Calculated properties

compound	space group	system	method	high-frequency dielectric constant ε∞ used in the AMSET calculation
AgCd2GaSe2S2	Cm	-	perturbation theory (r2SCAN)	6.9
AgZn3GaS5	P1	-	perturbation theory (r2SCAN)	5.7
Li2SrZr2N4	R-3m	temperature: 300, bands: hse06, carriers: electrons, doping: 19	perturbation theory (r2SCAN)	7.7
NaIn5Te8	I-4m2	temperature: 600, bands: hse06, carriers: holes, doping: 19	perturbation theory (r2SCAN)	8.2
zinc-blende Ge0.5Si0.5	F-43m	-	perturbation theory (r2SCAN)	13.0
α-MgH2	P42/mnm	temperature: 300, bands: hse06, carriers: electrons, doping: 19	perturbation theory (r2SCAN)	3.6
HfSnTe3	Fddd	temperature: 600, bands: hse06, carriers: holes, doping: 19	perturbation theory (r2SCAN)	13.4
Mg2SnGeN4	Pc	temperature: 900, bands: hse06, carriers: electrons, doping: 19	perturbation theory (r2SCAN)	5.1